## Rh3Te (space group P4/nmm)
PBE results
computed bandgap: 0.0 eV

## CsCuO2 (space group Cmcm)
HSE06 results
computed bandgap: 3.0 eV

## KNa2Sb (space group Fm-3m), at 3 GPa
GW (G0W0 from PBE) results
computed bandgap: 2.3 eV
measured: KNa2Sb (Fm-3m) at ambient pressure: band gap 1.0 eV

## AgBiCl4, sheet, +1% uniaxial strain along a shortest lattice vector
LDA results
computed bandgap: 1.5 eV

## ZrMo2O8 (space group P-3m1)
r²SCAN+U results
computed bandgap: 3.7 eV

## cristobalite-type BPO4 (space group I-4)
HSE06 results
computed bandgap: 9.5 eV

## Ba2AgInO4 (space group P4/mmm)
HSE06@PBE results
computed bandgap: 2.5 eV

## Pb3O2(SeO4) (space group P21/m)
HSE06 results
computed bandgap: 3.4 eV